Computed values

| Crystal | Space group | System | Method | Remark | Result |
|---|---|---|---|---|---|
| Lu3CuO6 | P-1 | - | r²SCAN | - | dimensionless Fröhlich coupling strength for electrons 2.69; polaron binding energy for electrons 149 meV; effective mass of the electron polaron 3.4 m₀; hole Fröhlich coupling constant 2.90; polaron binding energy for holes 159 meV; average longitudinal optical (LO) phonon energy 53 meV |
| Sr2MgWO6 | I4/m | W vacancy | r2SCAN with HSE06 band edges | - | number of unpaired electrons per defect of charge +4 2; number of unpaired electrons per defect of charge +3 1; number of unpaired electrons per defect of charge +1 1; number of unpaired electrons per defect of charge 0 0.00; number of unpaired electrons per defect of charge -2 0.00 |
| FeHf3Ir2 | P4/mmm, tetragonal | biaxially strained by +2.4% in the (001) plane | SOGGA | doubtful | net magnetization 0.09 μB per atom |
| MoN2Sc | R-3m, rhombohedral | - | r²SCAN | - | net magnetization 0.00 μB per atom |
| Mg4MnTe5 | I-4, tetragonal | - | r2SCAN+rVV10 | - | AFM–PM transition temperature T_N 3.1 K; mean-field critical temperature 4.1 K; asymptotic Curie temperature -4.1 K; energy span of the magnon dispersion 0.42 meV; maximum magnon propagation speed 0.32 km/s; magnon velocity (minimum) 0.20 km/s |
| Cu2KSb2Y | P-3m1, trigonal | - | r2SCAN+rVV10 | - | interband imaginary permittivity ε″ at 3 eV 9.2; interband imaginary permittivity ε″ at 5 eV 8.1 |
| FePtCuNi2 | Pm | Pm order with 47% unlike pairs | TASK | - | theoretical bandgap 0.00 eV |
| ilmenite-type GeMgO3 | R-3, rhombohedral | O monovacancy, at the allowed chemical potentials that minimize its formation energy | r2SCAN with HSE06 band edges | - | defect formation energy E^f for a mid-gap Fermi level 2.16 eV |
| Ba2Bi2OZn2 | P6_3/mmc, hexagonal | - | r2SCAN + SOC | The undoped crystal's own electrons and holes change the coefficient by 10 μV/K or more up to 10¹⁸ per cm³ at 300 K, up to 10¹⁹ at 600 K and up to 10²⁰ at 900 K, and the second set's often at heavier doping and lower temperature too. Those values, of which some even have their sign reversed, hang on the gap, and on giving electrons and holes the same relaxation time. r2SCAN can close a real gap | undoped thermopower S at 300 K with relaxation time inversely proportional to the DOS 13 uV/K; undoped thermopower S at 600 K with relaxation time inversely proportional to the DOS 6 uV/K |
| Sc8InAl2 | Immm | - | r²SCAN | - | V_zz at the In nucleus -2.13 ×10²¹ V/m²; EFG asymmetry parameter η at the In site 0.43; unsigned quadrupole coupling constant (QCC) of In 39.8 MHz; highest In NQR frequency 6.54 MHz; V_zz at the Al nucleus 1.62 ×10²¹ V/m²; EFG asymmetry parameter η at the Al site 0.89 |
| arsenopyrite-type RuSbTe | - | - | r²SCAN | - | single-axis rms displacement u_rms (Ru, 298 K) 0.057 Å; single-axis rms displacement u_rms (Sb, 298 K) 0.065 Å; single-axis rms displacement u_rms (Te, 298 K) 0.062 Å |
| alpha-CrI6Tl4 | - | - | r2SCAN+U+rVV10 | - | energy above the convex hull 0.0 meV atom⁻¹; ρ 6.85 g/cm³; formation energy E_f calculated with spin–orbit coupling (SOC) -0.620 eV/atom |